r2SCAN+D3(BJ) gives rhombohedral ordered In0.75Ga0.25Te0.5Se0.5 (R3m) (remark: doubtful: the gap is so narrow that the bands may be inverted) a hole conductivity effective mass (directional harmonic mean) of 0.257 m0. HSE gives ordered Hf0.5Zr0.5O2 (P21) (4 + 4 superlattice) (remark: doubtful) a hole conductivity effective mass (directional harmonic mean) of 2.715 m0.